First-principles data

Compound; Symmetry; System; Theory; Result
rhombohedral Li₂AlB₂; No. 166; spin-orbit: if heavy; r2SCAN with the coupling to phonons; Sommerfeld coefficient γ (r2SCAN, SOC-corrected where applicable) 4.91 mJ/(mol K²)
Nb4N5; I4/m; -; r2SCAN with the coupling to phonons; Sommerfeld coefficient γ (r2SCAN, SOC-corrected where applicable) 13.00 mJ/(mol K²)
orthorhombic Sc₄ZrN₅; No. 71; -; r2SCAN with the coupling to phonons; Sommerfeld coefficient γ (r2SCAN, SOC-corrected where applicable) 4.17 mJ/(mol K²)
tetragonal VMo₇; No. 123; -; r2SCAN with the coupling to phonons; Sommerfeld coefficient γ (r2SCAN, SOC-corrected where applicable) 12.67 mJ/(mol K²)
cubic SiB₄P₃; No. 215; spin-orbit: if heavy; r2SCAN with the coupling to phonons; Sommerfeld coefficient γ (r2SCAN, SOC-corrected where applicable) 7.86 mJ/(mol K²)
rhombohedral Nb₃BN; No. 148; spin-orbit: if heavy; r2SCAN with the coupling to phonons; Sommerfeld coefficient γ (r2SCAN, SOC-corrected where applicable) 9.83 mJ/(mol K²)
tetragonal Ca₂AuIn₈; No. 123; -; Eliashberg theory (on r2SCAN's linear response, with PBEsol's spin-orbit correction); "Sommerfeld coefficient γ (r2SCAN, SOC-corrected where applicable) 18.19 mJ/(mol K²); anisotropic Migdal–Eliashberg critical temperature Tc (r²SCAN, SOC-corrected where applicable) 1.7 K; EPC constant λ 0.67; superconducting Tc within the isotropic approximation to Eliashberg theory 1.7 K; spread of the SC gap Δ(k) over the FS (r2SCAN, incl. any SOC correction) 23 %; London magnetic penetration depth of the defect-free crystal (r2SCAN plus any SOC correction) 47 nm"
BiPdTe; P213; -; Eliashberg theory (on r2SCAN's linear response, with PBEsol's spin-orbit correction); "Sommerfeld coefficient γ (r2SCAN, SOC-corrected where applicable) 5.79 mJ/(mol K²); anisotropic Migdal–Eliashberg critical temperature Tc (r²SCAN, SOC-corrected where applicable) 0.6 K; electron-phonon coupling strength from r²SCAN with any correction for spin-orbit interaction 0.46; r2SCAN superconducting transition temperature from isotropic Eliashberg theory including any spin-orbit correction 0.5 K; London magnetic penetration depth of the defect-free crystal (r2SCAN plus any SOC correction) 76 nm; intrinsic coherence length ξ0 (r²SCAN, SOC-corrected where applicable) 791 nm"
orthorhombic ScGe (scandium monogermanide); No. 63; -; r2SCAN with the coupling to phonons; Sommerfeld coefficient γ (r2SCAN, SOC-corrected where applicable) 2.81 mJ/(mol K²)
tetragonal TiNb₂Cu; No. 129; spin-orbit: if heavy; r2SCAN with the coupling to phonons; Sommerfeld coefficient γ (r2SCAN, SOC-corrected where applicable) 26.75 mJ/(mol K²)
tetragonal BaNb₇O₉; No. 123; -; r2SCAN with the coupling to phonons; Sommerfeld coefficient γ (r2SCAN, SOC-corrected where applicable) 10.58 mJ/(mol K²)
ScGeSi; Cmcm; -; r2SCAN with the coupling to phonons; Sommerfeld coefficient γ (r2SCAN, SOC-corrected where applicable) 3.47 mJ/(mol K²)
rhombohedral CaYAs₂; No. 166; spin-orbit: if heavy; r2SCAN with the coupling to phonons; Sommerfeld coefficient γ (r2SCAN, SOC-corrected where applicable) 8.41 mJ/(mol K²)
monoclinic CuRhSe₄; No. 14; spin-orbit: if heavy; r2SCAN with the coupling to phonons; Sommerfeld coefficient γ (r2SCAN, SOC-corrected where applicable) 6.87 mJ/(mol K²)
monoclinic PdTe₅; No. 10; -; Eliashberg theory (on r2SCAN's linear response, with PBEsol's spin-orbit correction); "Sommerfeld coefficient γ (r2SCAN, SOC-corrected where applicable) 8.70 mJ/(mol K²); anisotropic Migdal–Eliashberg critical temperature Tc (r²SCAN, SOC-corrected where applicable) 1.4 K; EPC constant λ 0.60; superconducting Tc within the isotropic approximation to Eliashberg theory 1.3 K; spread of the SC gap Δ(k) over the FS (r2SCAN, incl. any SOC correction) 33 %; London magnetic penetration depth of the defect-free crystal (r2SCAN plus any SOC correction) 66 nm"
Heusler Ru2TiAl; Fm-3m; spin-orbit: if heavy; r2SCAN with the coupling to phonons; Sommerfeld coefficient γ (r2SCAN, SOC-corrected where applicable) 12.41 mJ/(mol K²)
monoclinic Ta₂Te₂S; No. 11; -; Eliashberg theory (on r2SCAN's linear response, with PBEsol's spin-orbit correction); "Sommerfeld coefficient γ (r2SCAN, SOC-corrected where applicable) 6.97 mJ/(mol K²); anisotropic Migdal–Eliashberg critical temperature Tc (r²SCAN, SOC-corrected where applicable) 3.0 K; electron-phonon coupling strength from r²SCAN with any correction for spin-orbit interaction 0.68; r2SCAN superconducting transition temperature from isotropic Eliashberg theory including any spin-orbit correction 2.4 K; spread of the SC gap Δ(k) over the FS (r2SCAN, incl. any SOC correction) 85 %; London magnetic penetration depth of the defect-free crystal (r2SCAN plus any SOC correction) 154 nm"
K3In4Bi4; Immm; -; Eliashberg theory (on r2SCAN's linear response, with PBEsol's spin-orbit correction); "Sommerfeld coefficient γ (r2SCAN, SOC-corrected where applicable) 15.97 mJ/(mol K²); anisotropic Migdal–Eliashberg critical temperature Tc (r²SCAN, SOC-corrected where applicable) 2.6 K; EPC constant λ 0.97; superconducting Tc within the isotropic approximation to Eliashberg theory 2.4 K; London magnetic penetration depth of the defect-free crystal (r2SCAN plus any SOC correction) 100 nm; intrinsic coherence length ξ0 (r²SCAN, SOC-corrected where applicable) 155 nm"